Crystal; Space group; Method; Result
Ba4InGa5Si2; Imm2; GGA-PBEsol; "unit cell volume 667.3 Å³; number of formula units Z 2"
RbBeAs (rubidium beryllium arsenide); P6̄m2, #187; GGA-PBEsol; "unit cell volume 71.58 Å³; number of formula units Z 1; volume per atom 23.86 Å³"
Ac₆CoIn₂ intermetallic; Immm, #71; r²SCAN; "cell volume V 1349 Å³; number of formula units Z 4"
HfNb3C2N2; Pmmm; r2SCAN+SOC; "unit-cell volume 90.08 Å³; number of formula units Z 1"
HfFeGe (hafnium iron germanide); I4/mmm, #139; GGA-PBEsol; volume of the conventional unit cell (12 atoms) 183.9 Å³
CrVO4; Cmmm; r²SCAN; "volume of the conventional unit cell 115.1 Å³; number of formula units Z 2"
GaAlO₃ (gallium aluminum oxide); R3m, #160; GGA-PBE; "unit cell volume (hexagonal axes, Z = 3) 148.4 Å³; volume per atom 9.891 Å³"
SrCu intermetallic; I4/mmm, #139; vdW-DF-cx; unit cell volume (Z = 8) 488.6 Å³